Compound  Functional  Remark  Cahill minimum lattice thermal conductivity at room temperature [W/m-K]  Cahill-Pohl lower limit to the thermal conductivity at high T [W/m-K]  Longitudinal acoustic (LA) sound velocity vLA [km/s]  Transverse elastic wave velocity [km/s]
amorphous silicon aluminum oxynitride (Si₀.₇₈Al₀.₂₂O₀.₅₈₂N₀.₈₇₂)  r2SCAN+rVV10  a learned potential made the glass  1.5  2.0  8.60  4.95
amorphous Nb58Si42 oxide  r2SCAN+rVV10  a learned potential made the glass; the cells have voids  0.82  0.90  4.61  2.66